Calculated properties

Calculations on a film of cubic HfRu(100) on cubic boron nitride (100), coincidence cell 2 with r2SCAN+rVV10 (remark: this method failed a lab check: work of separation) yield an interfacial work of separation of 4.77 J m⁻².

With r2SCAN+rVV10, we obtain for a film of tetragonal zinc germanium arsenide (101) on antifluorite lithium oxide (111) an interfacial work of separation of 0.36 J m⁻², a shortest nearest-neighbor distance across the interface of 1.97 Å and an interface dipole of 1.44 eV.

With r2SCAN+rVV10, we obtain for a film of NaCl-type neodymium antimonide (100) on cubic titanium nitride (100) an interfacial work of separation of 0.924 J m⁻², a shortest nearest-neighbor distance across the interface of 2.91 Å and a junction contact potential of 1.13 eV.

Calculations on F-43m InSb(110) on F-43m TiCoSb(110) with r2SCAN+rVV10 yield an interfacial work of separation of 1.44 J m⁻², a shortest nearest-neighbor distance across the interface of 2.42 Å and an interface dipole of 0.0314 eV.